First-principles data

r²SCAN+rVV10 gives SrBi<sub>2</sub>O<sub>4</sub> (P4<sub>2</sub>/mbc) a unit cell volume of 600.6 Å³ and a number of formula units Z of 4.